Simulation summary

Q: What does r²SCAN give for Sr2OF2 (P-3m1)?
A: The volume per atom is 16.6 Å³ per atom.

Task: estimate the r²SCAN result for Ag₂MnS₄Sn (I4̄) (at 300 K).
Answer: third-order force as a percentage of the second-order force for classical thermal displacements 24, 4ph percentage of the scattering rate of heat-carrying modes 34 and Wigner coherence term as a percentage of total κL 14

Q: What does r²SCAN give for Fe₄N₁₂OP₆ (I4̄3m)?
A: The electron effective mass m* is 11.00 m0.

Task: estimate the r²SCAN with HSE06 band edges result for a N self-interstitial (Nᵢ) in Ca₆GaN₅ (P6₃/mcm) (in the growth that favours it most) (remark: further charges may be stable).
Answer: midgap formation energy 1.31 eV

Q: What does r²SCAN give for Al₉Au₂Y₃ (Immm)?
A: The plasma frequency is 3.24 eV, the root-mean-square Fermi velocity is 5.74 ×10⁵ m/s, the ρλ is 28.6 ×10⁻¹⁶ Ω m², the plasma frequency along the direction where it is lowest is 2.28 eV, the largest principal value of ωp is 3.82 eV and the resistivity scaling figure of merit ρλ for the best axis is 20.6 ×10⁻¹⁶ Ω m².

Q: What does r²SCAN give for CsGeNO (Pca2₁)?
A: The energy above the ground-state hull is 0.0 meV atom⁻¹, the atomization energy per atom is 4.14 eV per atom and the theoretical density is 5.27 g/cm3.

Q: What does r²SCAN give for PdIn (C2/m)?
A: The ρλ along the worst axis is 20.7 ×10⁻¹⁶ Ω m².

Task: estimate the r²SCAN result for AlLaSn (I4₁md).
Answer: ρλ along the worst axis 138 ×10⁻¹⁶ Ω m²

Q: What does GW (G0W0 from r²SCAN) give for MgS₃Zn₂ (P31m)?
A: The calculated band-gap energy is 4.05 eV.

Task: estimate the r²SCAN result for Sr2PtP2 (C2/m).
Answer: density of states at the Fermi energy 0.28 per eV per atom

Task: estimate the r²SCAN result for MgNi2Sn2 (Pmmn).
Answer: imaginary part of the dielectric constant due to interband transitions at 3 eV 12 and imaginary part of the dielectric constant due to interband transitions at 5 eV 9.0

Task: estimate the r²SCAN with HSE06 band edges result for a Mg self-interstitial (Mgᵢ) in magnesium orthotellurate (R3̄) (in the growth that favours it most) (remark: further charges may be stable).
Answer: midgap formation energy 2.40 eV

Q: What does r²SCAN give for In₄K₁₄O₁₃ (P2₁/c)?
A: The electron effective mass m* is 0.44 m0.

Task: estimate the TASK result for Cd5STe4 (I-4) (+3.38% shear strain between [001] and [110]).
Answer: calculated smallest direct gap 1.867 eV

Q: What does HSE give for CuMnO₄Pd (Imma)?
A: The high-frequency relative permittivity is 10.8, the RI is 3.28, the linear birefringence is 0.492, the normal-incidence reflectance below the band gap is 0.284 and the electronic polarisability is 14.0 Å³ per formula unit.

Task: estimate the r²SCAN result for indium(III) nitrate (Cc).
Answer: vibrational contribution to the free energy at 50 K 105 meV atom⁻¹, vibrational contribution to the free energy at 100 K 102 meV atom⁻¹, vibrational contribution to the free energy at 200 K 90 meV atom⁻¹, vibrational contribution to the free energy at 298 K 73 meV atom⁻¹, vibrational contribution to the free energy at 600 K -11 meV atom⁻¹ and vibrational contribution to the free energy at 1000 K -171 meV atom⁻¹

Q: What does r²SCAN give for Sb as a dilute alloying solute in tetragonal Ge₃Nb₅ (remark: it replaces Ge)?
A: The dissolution energy at saturation is 0.24 eV and the solute relaxation volume is 6.5 Å³ per solute atom.

Q: What does r²SCAN give for LaIr2Zn2B (P4/mmm)?
A: The mean net atomic charge of La from Bader analysis is 1.58 e, the mean net atomic charge of Ir from Bader analysis is -0.75 e, the mean net atomic charge of Zn from Bader analysis is 0.01 e and the mean net atomic charge of B from Bader analysis is -0.11 e.

Task: estimate the HSE06 + spin-orbit coupling result for electron transport in ordered BaTe₀.₂Se₀.₈ (Immm).
Answer: 900 K Seebeck coefficient when doped to 1e+18 carriers per cubic centimeter -636 μV/K, 900 K Seebeck coefficient when doped to 1e+19 carriers per cubic centimeter -438 μV/K, 900 K Seebeck coefficient when doped to 1e+20 carriers per cubic centimeter -246 μV/K and 900 K Seebeck coefficient when doped to 1e+21 carriers per cubic centimeter -88 μV/K

Task: estimate the r²SCAN result for Ga₄PtY (Cmcm).
Answer: ρλ along the worst axis 26.4 ×10⁻¹⁶ Ω m²

Q: What does r²SCAN give for CuHgInSTe₂ (P1)?
A: The average nearest-neighbor distance around S (CN = 4) is 2.522 Å.

Q: What does EAM (force field) give for CuFeZr₃ (Fmmm)?
A: The volume per atom is 17.9 Å³ per atom.

Task: estimate the r²SCAN+rVV10 result for Fm-3m Li2Se(111) on R-3 BaSnF6(11-20).
Answer: work of separation W_sep 0.33 J/m², shortest interatomic distance across the interface 1.92 Å and interface dipole potential step ΔV -0.25 eV

Task: estimate the r²SCAN+U shifted to the HSE06 gap result for Fe₃O₁₄P₄ (P1).
Answer: 589 nm refractive index for polarization 37° off the c-axis 1.67, refractive index at 589 nm for light polarized at 46° to a 1.76 and index of refraction at 29° to the b-axis for a wavelength of 589 nm 1.81

Task: estimate the r²SCAN result for Ir₃Zn₂ (R3̄m).
Answer: lightness in the CIE L*a*b* color space 83, CIE 1976 a* coordinate 0.00, b* 0.00 and CIE 1976 a,b chroma 0.00

Q: What does r²SCAN+rVV10 give for magnesium silicon arsenide (P3m1)?
A: The theoretical density is 3.77 g/cm3, the energy above the convex hull of competing phases is 256 meV atom⁻¹, the atomization energy per atom is 3.34 eV per atom and the total DOS at the Fermi energy is 0.28 per eV per atom.

Task: estimate the r²SCAN+rVV10 result for H₂ILiS (Pmma).
Answer: iodine electric field gradient (Vzz) -5.23 ×10²¹ V/m², EFG asymmetry parameter η at the I site 0.19, size of the I NMR quadrupolar coupling CQ 87.1 MHz and maximum iodine nuclear quadrupole resonance (NQR) frequency 25.9 MHz

Task: estimate the r²SCAN+U result for Cs3Fe2F9 (P63/mmc) (at 300 K).
Answer: lattice thermal conductivity along the a axis 0.82 W/m-K, lattice thermal conductivity along the b axis 0.82 W/m-K and lattice thermal conductivity along the c axis 1.0 W/m-K

Task: estimate the r²SCAN result for Cu3AgZn2 (C2/m).
Answer: ρλ along the worst axis 10.7 ×10⁻¹⁶ Ω m²

Task: estimate the r²SCAN result for Ca₄Ga₃Mg (P4/mmm).
Answer: compression modulus 37 GPa

Q: What does r²SCAN+U give for NiNbO4 (P2/c)?
A: The μ_Ni is 1.07 Bohr magnetons.

Task: estimate the r²SCAN with HSE06 band edges result for a Zn-site vacancy (V_Zn) in CZTSe (I4̄2m) (remark: further charges may be stable).
Answer: N_unpaired (q = -1) 1 and N_unpaired (q = -2) 0.00